When fcc Al is calculated with r2SCAN, the L* (CIELAB colour) is 95, the a* coordinate in CIELAB color space is -1, the b* is -1 and the chroma in the CIE L*a*b* colour space is 1.
We ran r²SCAN+rVV10 on AgSn2Se4 (space group I-4) and found that its L* (CIELAB colour) is 65, its a* coordinate in CIELAB color space is -11, its b* is 0.00 and its chroma in the CIE L*a*b* colour space is 11.
We ran r2SCAN on Zr6RhGa2 (space group P-62m) and found that its L* (CIELAB colour) is 78, its a* coordinate in CIELAB color space is 0.00, its b* is -1 and its chroma in the CIE L*a*b* colour space is 1.
When Ca2Mg3Zn (space group P6_3/mmc) is calculated with r2SCAN, the L* (CIELAB colour) is 90, the a* coordinate in CIELAB color space is 0.00, the b* is 3 and the chroma in the CIE L*a*b* colour space is 3.
When Ca5Zn4Al (space group P4/mmm) is calculated with r2SCAN, the L* (CIELAB colour) is 78, the a* coordinate in CIELAB color space is -2, the b* is -6 and the chroma in the CIE L*a*b* colour space is 6.
We ran r2SCAN on Mn2Ni3Ir3 (space group Pmmm) and found that its L* (CIELAB colour) is 84, its a* coordinate in CIELAB color space is 1, its b* is -1 and its chroma in the CIE L*a*b* colour space is 2.
When Sc2ZnSe (space group Cmcm) is calculated with r2SCAN, the L* (CIELAB colour) is 69, the a* coordinate in CIELAB color space is 6, the b* is 12 and the chroma in the CIE L*a*b* colour space is 13.
We ran r2SCAN on YB2C (space group Pbam) and found that its L* (CIELAB colour) is 65, its a* coordinate in CIELAB color space is 3, its b* is 7 and its chroma in the CIE L*a*b* colour space is 8.